Task: estimate the r2SCAN result for Ta3Fe2Si [P-1].
Answer: volume of the unit cell 867.6 Å³ and number of atoms in the cell 60

Task: estimate the PBE+rVV10L result for GeSi5 [P3m1].
Answer: volume of the unit cell 125.0 Å³, number of formula units Z 1 and volume per atom 20.83 Å³

Task: estimate the r2SCAN result for V4SiSb2 [I4/mcm].
Answer: volume of the unit cell 451.3 Å³ and number of atoms in the cell 28

Task: estimate the r2SCAN+rVV10 result for LiBaIn2I5 [Cmc2_1].
Answer: volume of the unit cell 1369 Å³ and number of formula units Z 4

Q: What does r2SCAN+rVV10 give for HgCdSe2 [P-4m2]?
A: The volume of the unit cell is 114.9 Å³ and the number of atoms in the cell is 4.

Q: What does r2SCAN give for Ag6S5 [P1]?
A: The volume of the unit cell is 292.5 Å³ and the number of atoms in the cell is 11.

Q: What does HISS give for VCr3Se3S3 [P1] (remark: not the ground state)?
A: The volume of the unit cell (Z = 1) is 190.8 Å³.

Task: estimate the r2SCAN+rVV10 result for Li4RhH5 [I4/m].
Answer: volume of the unit cell (Z = 2) 157.0 Å³

Task: estimate the EAM (force field) result for Ag2CuAl [P2/m] (remark: doubtful).
Answer: volume of the unit cell (Z = 2) 127.3 Å³

Task: estimate the HSE06 result for HoSb2O4Cl [P4/mmm].
Answer: volume of the unit cell 124.3 Å³ and number of formula units Z 1

Q: What does PBEsol give for K2PtSe2 [Cmc2_1]?
A: The volume of the unit cell is 545.3 Å³ and the number of atoms in the cell is 20.

Task: estimate the PET-OMat-S (machine-learned potential) result for La5YAu4Ag2 [I4mm].
Answer: volume of the unit cell (24 atoms) 645.0 Å³

Q: What does r2SCAN+rVV10 give for PdGaS3 [R-3m]?
A: The volume of the unit cell (hexagonal axes, Z = 6) is 570.0 Å³.

Q: What does optB86b-vdW give for Heusler Co2TiAl [Fm-3m]?
A: The volume of the unit cell (16 atoms) is 194.2 Å³.

Task: estimate the r2SCAN+D3(BJ) result for Hf3Sn2Se7Te3 [P3m1].
Answer: volume of the unit cell (15 atoms) 410.0 Å³ and volume per atom 27.34 Å³

Task: estimate the r2SCAN+U result for Rb3FeO3 [C2/m].
Answer: volume of the unit cell 565.0 Å³ and number of atoms in the cell 28